Ag1 Hg1 Se1 Te1 Tl1 (space group Pnma, orthorhombic) by PBEsol → density 8.62 g/cm³
Ra1 Se2 Sn1 (space group Cm, monoclinic) by vdW-DF-cx → density 6.54 g/cm³, energy above competing phases -4 meV/atom
Cs1 Rh2 Te6 Y1 (space group P3̄1m, trigonal) by r2SCAN+rVV10 → density 5.65 g/cm³, energy above competing phases 147 meV/atom, cohesive energy 3.99 eV/atom, states at Fermi level 0.37 per eV per atom
Ca1 Cd1 Pd1 (space group Pnma, orthorhombic) by r²SCAN → density 6.42 g/cm³, energy above competing phases -13 meV/atom, cohesive energy 3.05 eV/atom, states at Fermi level 0.40 per eV per atom
Be2 C2 Y1 (space group P3̄m1, trigonal) by r²SCAN → density 4.12 g/cm³, energy above competing phases 201 meV/atom, cohesive energy 5.55 eV/atom, states at Fermi level 0.38 per eV per atom
PbLaAgCl6 (space group P3) by r2SCAN+rVV10 → density 5.15 g/cm³, energy above competing phases 1 meV/atom, cohesive energy 3.95 eV/atom
Zr₂AlN MAX phase by r²SCAN → density 5.66 g/cm³, energy above competing phases 51 meV/atom, cohesive energy 6.14 eV/atom, states at Fermi level 0.37 per eV per atom
As2 Nd1 Ni1 Sc1 (space group P6₃mc, hexagonal) by r²SCAN → density 6.66 g/cm³, energy above competing phases -19 meV/atom, states at Fermi level 0.07 per eV per atom
Cs3 I7 Ni2 (space group I4/mmm, tetragonal) by r2SCAN+rVV10 → density 5.06 g/cm³, energy above competing phases 54 meV/atom, cohesive energy 2.88 eV/atom
FeP4 (space group C2221) by r²SCAN → density 4.24 g/cm³, energy above competing phases 27 meV/atom, cohesive energy 3.97 eV/atom [experiment: density = 4.22 g/cm³ (orthorhombic high-pressure (p), 298 K, X-ray density)]
Cs2MoO4 (space group Fddd) by PBE → density 3.88 g/cm³, energy above competing phases -185 meV/atom, cohesive energy 5.03 eV/atom [experiment: Cs2MoO4 (orthorhombic, Pnma): density = 4.38 g/cm³ (298 K)]
L12 Ni₃In by r²SCAN → density 9.55 g/cm³, energy above competing phases 71 meV/atom, cohesive energy 4.13 eV/atom, states at Fermi level 0.67 per eV per atom